Crystal & Space group & Theory & Result \\
\hline
ordered W₀.₅Mo₀.₅N & P3m1 & DFT (PBE) & cell volume V 142.3 Å³; number of atoms in the cell 12 \\
bixbyite-type Ti₂O₃ & - & r²SCAN+U & cell volume (80 atoms) 884.8 Å³ \\
SrB6 & Pm-3m & HSE06+D3 & unit cell volume 71.33 Å³; number of formula units Z 1; volume per atom 10.19 Å³ \\
CdHgZnTe3 & Imm2 & CHGNet 0.3.0 (machine-learned potential) & unit cell volume 409.9 Å³; number of atoms in the cell 12 \\